Calculated properties

* Ba2InTeSe5 in Cmc2_1: r²SCAN+rVV10 states at Fermi level with spin-orbit coupling 0.07 per eV per atom
* indium fluoride (InF3) in R-3c, magnesium at the indium position: r²SCAN with HSE06 band edges (remark: further charges may be stable) zero phonon line (electron capture at charge 0) 3.47 eV, relaxation energy (electron capture at charge 0) 2.05 eV, mean phonon energy (electron capture at charge 0) 37 meV, lower bound on the Huang Rhys factor (electron capture at charge 0) 55.5, classical barrier to nonradiative capture (electron capture at charge 0) 0.25 eV, emission peak if radiative (electron capture at charge 0) 1.42 eV